DFT results

1. rhombohedral Hf2PSe2 in R-3m: r²SCAN+rVV10 energy above the hull (EAH) 14 meV per atom, E_coh per atom 5.96 eV atom⁻¹, density of states at the Fermi level 0.25 per eV per atom, γ_bare 2.95 mJ/(mol K²), mass density 8.28 g cm⁻³, ΔHf (incl. SOC) -1.492 eV atom⁻¹
2. rhombohedral BaSr2(PO4)2 in R-3m, temperature: 300: self-consistent phonons (a learned potential corrected by r²SCAN, on DFT's structure as the potential relaxed it when warm) SCPH vibrational entropy S_vib at 300 K (r2SCAN-corrected potential) 265 J/(mol K), minimum T with no imaginary phonon modes (SCPH + r²SCAN-corrected MLIP) 0.0 K, lattice anharmonicity σ at 300 K (SCPH with an r²SCAN-corrected force field, zero-point effects omitted) 0.18